DFT results

Q: What does PBEsol give for triclinic Sr4Cu4TeSSe4 [P-1, #2]?
A: The cell volume (14 atoms) is 345.0 Å³.

Task: estimate the r2SCAN result for orthorhombic Mn2Cu [Fddd, #70].
Answer: cell volume (24 atoms) 323.3 Å³ and volume per atom 13.47 Å³

Q: What does AM05 give for tetragonal AuAlTe2 [I-42d, #122]?
A: The cell volume is 475.1 Å³ and the number of formula units Z is 4.

Q: What does r²SCAN+rVV10 give for LiAlSeS [Pmm2]?
A: The cell volume (4 atoms) is 83.60 Å³ and the volume per atom is 20.90 Å³.

Task: estimate the LDA result for rhombohedral CdGaSbTe [R3m, #160].
Answer: cell volume (hexagonal axes) 362.2 Å³ and number of atoms in the cell 12

Task: estimate the rev-vdW-DF2 result for trigonal Mo5S2Se4Te4 [P3m1, #156].
Answer: cell volume (15 atoms) 326.1 Å³ and volume per atom 21.74 Å³

Task: estimate the r2SCAN result for monoclinic Sr7Ru12O36(O2)2 [C2/m, #12].
Answer: cell volume 1658 Å³, number of formula units Z 2 and volume per atom 14.05 Å³

Q: What does PBEsol+D3 give for MgSi5 [P-6m2]?
A: The cell volume is 88.77 Å³ and the number of atoms in the cell is 6.

Q: What does r²SCAN+D4 give for trigonal TeCl2F2 [P-3, #147]?
A: The cell volume is 359.1 Å³ and the number of atoms in the cell is 15.

Q: What does r2SCAN give for 1T-lithium titanium disulfide [P-3m1, #164]?
A: The cell volume (Z = 1) is 64.56 Å³ and the volume per atom is 16.14 Å³.

Q: What does PBEsol give for HfPt2Se5Te [Cm]?
A: The cell volume is 418.4 Å³ and the number of formula units Z is 2.

Task: estimate the PBEsol result for tetragonal Si5C3Ge2 [I-4m2, #119].
Answer: cell volume (Z = 2) 276.0 Å³ and volume per atom 13.80 Å³

Q: What does r2SCAN give for rhombohedral Li5PSe [R3m, #160]?
A: The cell volume (hexagonal axes, 21 atoms) is 324.4 Å³ and the volume per atom is 15.45 Å³.

Task: estimate the rev-vdW-DF2 result for trigonal MnPdPtO6 [P312, #149].
Answer: cell volume 102.1 Å³ and number of formula units Z 1

Task: estimate the PET-OMat-S (machine-learned potential) result for HgP4 [P41212].
Answer: cell volume (20 atoms) 431.5 Å³

Task: estimate the TM result for orthorhombic KPSSe2 [Immm, #71].
Answer: cell volume 544.9 Å³ and number of atoms in the cell 20

Q: What does r2SCAN give for monoclinic SrMg3Ga [P2_1/m, #11]?
A: The cell volume is 263.4 Å³, the number of atoms in the cell is 10 and the volume per atom is 26.34 Å³.

Q: What does r²SCAN+U give for rhombohedral MnPtO3 [R-3, #148]?
A: The cell volume (hexagonal axes) is 343.5 Å³ and the number of atoms in the cell is 30.

Task: estimate the rVV10 result for monoclinic GaClBrI [P2_1/m, #11].
Answer: cell volume 272.9 Å³ and number of atoms in the cell 8

Q: What does r²SCAN+D3(BJ) give for TiTe3 [P21/m]?
A: The cell volume is 216.8 Å³, the number of atoms in the cell is 8 and the volume per atom is 27.10 Å³.

Task: estimate the r2SCAN result for CsCl-type PdIn.
Answer: cell volume (2 atoms) 34.90 Å³

Q: What does PBEsol give for orthorhombic CsK2LiCl4 [Cmmm, #65]?
A: The cell volume is 458.2 Å³ and the number of formula units Z is 2.

Q: What does HSE06 give for Sr4AuCd3 [Pmm2]?
A: The cell volume (8 atoms) is 278.5 Å³ and the volume per atom is 34.81 Å³.

Task: estimate the r2SCAN result for Pd3Be [P4/mmm].
Answer: cell volume 52.04 Å³ and number of atoms in the cell 4